Computed values

Formula; Space group; Functional; Remark; Result
Ni₃Fe; Pmmn; GGA-PBE; -; magnetic moment 4.63 μB per formula unit
Cu₂Mo₂S₅; C2/m; r²SCAN+rVV10; -; magnetic moment per formula unit 0.00 μB
PbHfO4; P2/c; r2SCAN meta-GGA; -; total spin moment 0.00 μB/formula unit
LuIn₈Ga₁₆Al₇O₄₈; C2; r²SCANh; -; magnetic moment per formula unit 0.00 μB
NaBeSb; P6₃/mmc; r2SCAN meta-GGA; -; total magnetic moment per formula unit 0.00 μB
VMoS2Te2; P3m1; r²SCAN+rVV10; another spin order may be lower; total magnetic moment 0.90 μB per formula unit
arsenic pentaselenide (As₂Se₅); Fdd2; r²SCAN+rVV10; -; net magnetic moment per f.u. 0.00 Bohr magnetons
D019 ZrNi₃; -; r2SCAN meta-GGA; -; net moment per formula unit 0.00 μB
MgScInS₄; P2/c; r²SCAN+rVV10; -; magnetic moment 0.00 μB/formula unit
Fe6CoNi5Pt2; Amm2; EV93; another spin order may be lower; total spin moment 22.18 μB/formula unit
SrGePN₃; I4̄; r2SCAN meta-GGA; -; net moment per formula unit 0.00 μB
LiNiF₄; C2/m; r²SCAN+U; -; magnetic moment 0.00 μB per formula unit
Li₄ZrIrO₆; C2; r2SCAN meta-GGA; -; magnetic moment per formula unit 0.00 μB
orthorhombic perovskite terbium scandate; -; HSE06 hybrid DFT; 4f moments left out; total spin moment per formula unit 0.00 μB
LiCrTe₂; P3̄m1; GGA-PBE; -; total spin moment per formula unit 0.00 μB
La₂Mg₃Co₂Al; Cm; r2SCAN meta-GGA; -; total spin moment 0.00 μB/formula unit
TaNbNi₂Si₄; P4mm; EV93; another spin order may be lower; net magnetic moment 0.79 μB per formula unit
Nb₄Mn₃Ge; I4/mmm; r2SCAN meta-GGA; -; net magnetic moment 0.00 μB per formula unit
magnesium orthogermanate (Mg₂GeO₄); I4̄2d; r2SCAN meta-GGA; -; total magnetic moment 0.00 μB per formula unit
V5F12; C2/m; r²SCAN+U; the magnetic order is undecided; net moment 7.00 μB/formula unit
Sr₂H₃I; P3̄m1; r²SCAN+rVV10; -; total spin moment 0.00 μB per formula unit
Fe₃Ni₅; Cmmm; optB88-vdW; -; net moment per formula unit 10.97 μB
CoIrPt; I4mm; r2SCAN meta-GGA; -; magnetic moment per formula unit 0.00 μB
Fe3O4; Cmmm; r2SCAN meta-GGA; -; magnetic moment 0.00 μB/formula unit
HfVS₄; P4̄m2; GGA-PBEsol; another spin order may be lower; total magnetic moment 1.03 μB/formula unit
pyrochlore Y2Ti2O7; Fd-3m; r2SCAN meta-GGA; -; net moment 0.00 μB/formula unit
Sr₈Mn₈O₂₁; P2/m; r²SCANh; -; net magnetic moment 0.00 μB/formula unit
Ce₃CuSnS₇; P6₃; r2SCAN meta-GGA; -; total spin moment 3.0 μB per formula unit
KNaTiO₃; C2/c; r2SCAN meta-GGA; -; total spin moment 0.00 μB per formula unit
Fe₉CoPt₂; P2/m; GGA-PBEsol; another spin order may be lower; total spin moment per formula unit 26.63 μB
Tl2MnSnTe4; I-42m; GGA-PBE; -; total spin moment 0.00 μB/formula unit
FePt₆In; P4/mmm; DFT-LDA; other calculations of this phase find no net moment; net moment per formula unit 4.31 μB